DFT results

tetragonal palladium cadmium phosphide Pd5CdP (space group P4/mmm) by r²SCAN => unit cell volume (Z = 1) 108.4 Å³, volume per atom 15.48 Å³
tetragonal lanthanum gold nitride La3AuN3 (space group P4/mmm) by PBEsol => conventional cell volume 125.4 Å³, number of formula units Z 1, volume per atom 17.92 Å³
tetragonal BiHfBaNaO6 (space group I-4m2) by PBE => unit-cell volume 292.7 Å³, number of atoms in the cell 20
orthorhombic ZrAu3NaSe2S2 (space group Cmm2) by PBEsol (remark: doubtful: two programs disagree under PBEsol) => volume of the unit cell 446.6 Å³, number of atoms in the cell 18, volume per atom 24.81 Å³
trigonal PdK2Br3F3 (space group P3m1) by r2SCAN+rVV10 => volume of the conventional unit cell 214.4 Å³, number of atoms in the cell 9, volume per atom 23.82 Å³
triclinic C3H5NTe2 (space group P-1) by HSE06+D3(BJ) => cell volume (Z = 2) 317.9 Å³
monoclinic BAl3N4 (space group Cm) by r²SCAN => unit cell volume (16 atoms) 148.4 Å³, volume per atom 9.274 Å³
tetragonal indium gallium nitride In5GaN6 (space group P-4m2) by PET-MAD-S 1.6+D3(BJ) (machine-learned potential) => unit cell volume 176.2 Å³, number of atoms in the cell 12, volume per atom 14.69 Å³
Nb5VMo2 (space group C2) by r2SCAN+rVV10 => unit cell volume 266.7 Å³, number of formula units Z 2, volume per atom 16.67 Å³
monoclinic ZrAg2Sr2Se4S (space group Cm) by MS0 => unit cell volume (Z = 2) 499.3 Å³
AgF3 (space group R-3c) by r²SCAN => cell volume V (hexagonal axes, Z = 6) 365.8 Å³
hexagonal Mn5Si3 by PET-OMat-S (machine-learned potential) => unit cell volume (16 atoms) 187.4 Å³
tetragonal As2Sr2CaCu2O8 (space group I4/mmm) by LDA => conventional cell volume 378.5 Å³, number of atoms in the cell 30
K3Cu3As2 (space group R-3m) by PBE => cell volume V (hexagonal axes, 24 atoms) 610.6 Å³
orthorhombic barium mercury sulfide Ba2HgS5 (space group Pnma) by revPBE => unit cell volume (Z = 4) 959.4 Å³
rhombohedral Rb6SiF12 (space group R-3) by r²SCAN => conventional cell volume (hexagonal axes, 57 atoms) 1178 Å³
monoclinic Al4Se3S (space group Pm) by PBE+D3(BJ) => volume of the conventional unit cell 190.0 Å³, number of atoms in the cell 8, volume per atom 23.76 Å³
B2NP (space group Pmm2) by SevenNet-0+D3(BJ) (machine-learned potential) (remark: doubtful: it relaxed to a cell whose proportions differ from the given one's by over 8%) => unit-cell volume (8 atoms) 100.9 Å³
HgPbSe2 (space group P-4m2) by PBEsol => cell volume (Z = 1) 134.6 Å³
orthorhombic HfSnPbCaO6 (space group Pmm2) by MACE-MPA-0 (machine-learned potential) => volume of the conventional unit cell 141.3 Å³, number of atoms in the cell 10, volume per atom 14.13 Å³
L12 AuAg3 (space group Pm-3m) by r²SCAN => conventional cell volume 69.29 Å³, number of formula units Z 1
C2H10N2OSe3W (space group P21/c) by PET-OMat-S+D3(BJ) (machine-learned potential) (remark: doubtful: it relaxed to a cell whose proportions differ from the given one's by over 8%) => unit cell volume 929.1 Å³, number of formula units Z 4
monoclinic intermetallic Cu5Pb (space group C2/m) by PET-MAD-S 1.6 (machine-learned potential) => volume of the conventional unit cell (12 atoms) 170.9 Å³
tetragonal intermetallic Mg4PdCu3 (space group P4/mmm) by LDA => unit cell volume (8 atoms) 115.8 Å³